At the HSE06 level, a Ta substitutional on Al in Al0.5N0.5 glass (avg. over sites) (remark: this method failed its lab check in oxides; a learned potential made the glass) shows an effective correlation energy U_eff at q = +1 of 0.63 eV.
According to HSE06, interstitial Cu in amorphous Y2O3 (mean over sites) (remark: this method failed its lab check; a learned potential made the glass) has an effective correlation energy U_eff at q = +2 of 1.30 eV, an effective correlation energy U_eff at q = +1 of 2.56 eV and an effective correlation energy U_eff at q = 0 of -0.59 eV.